YWB4 (Cmmm) by r2SCAN meta-GGA => formation energy -0.6 eV per atom
Sr2CdO2Cl2 (C2/m) by r2SCAN meta-GGA => formation energy -2.4 eV per atom
Nb3Rh2Ir3 (Immm) by r2SCAN meta-GGA => formation energy -0.5 eV per atom
aluminum sulfide (Cc) by DFT (PBEsol) => formation energy -1.1 eV per atom; vs observed: Al2S3 (P61): formation enthalpy = -724 kJ/mol (single crystal, 298 K)